First-principles data

r2SCAN+D4 predicts that SbTe2 (C2/m) has a volume of the unit cell of 403.9 Å³, a number of formula units Z of 4 and a volume per atom of 33.66 Å³.

PET-MAD-S 1.6 (machine-learned potential) predicts that Sc2Ru3Cu3C2 (P-4m2) has a unit cell volume (10 atoms) of 129.3 Å³ and a volume per atom of 12.93 Å³.

GGA-PBEsol gives Rb2AgIrCl6 (P-3m1) a conventional cell volume (Z = 1) of 277.8 Å³ and a volume per atom of 27.78 Å³.

HSE predicts that C16 Al2Cu has a unit cell volume (Z = 4) of 177.1 Å³.

r²SCAN predicts that GaAlO3 (Cm) has a unit cell volume (20 atoms) of 198.7 Å³.

CHGNet 0.3.0+D3(BJ) (machine-learned potential) predicts that C18H8B2N4O4 (P-1) has a cell volume V (36 atoms) of 379.5 Å³.

HSE gives NaCu2SiS2F3 (P-4) a unit cell volume (18 atoms) of 361.1 Å³.

GGA-PBEsol predicts that Ga2AlPAs2 (P3m1) has a volume of the unit cell of 131.5 Å³ and a number of atoms in the cell of 6.

r²SCAN gives Na3GdI2Br4 (P21/c) a cell volume V of 655.0 Å³ and a number of formula units Z of 2.

r²SCAN predicts that Sr2PtGeO6 (Fm-3m) has a cell volume of 470.8 Å³ and a number of formula units Z of 4.

DFT-LDA gives CuPt-ordered Ga2AsSb (R3m) a unit cell volume (hexagonal axes) of 299.7 Å³, a number of formula units Z of 3 and a volume per atom of 24.97 Å³.

r²SCAN predicts that Rb2WO4 (C2/m) has a unit-cell volume (Z = 4) of 572.0 Å³.

r²SCAN gives Sn3GeO8 (P2) a unit-cell volume of 134.3 Å³ and a number of formula units Z of 1.

HSE predicts that scandium(III) nitride (ScN) (P-6m2) has a unit-cell volume (2 atoms) of 23.17 Å³.

GGA-PBE gives Sn3Si2Ge3 (Cm) a volume of the conventional unit cell (16 atoms) of 438.3 Å³.

r²SCAN gives Hf4GaSi (P4/mcc) a cell volume V of 228.6 Å³, a number of formula units Z of 2 and a volume per atom of 19.05 Å³.